At the a constant relaxation time in r2SCAN with spin-orbit coupling level, FeSi-type ruthenium monosilicide (temperature: 300, doping: 20) shows a S (n-type, 10²⁰ cm⁻³, 300 K, constant τ) of -382 μV/K and a constant-relaxation-time thermoelectric power for 10²⁰ holes/cm³ at 300 K of 277 μV/K.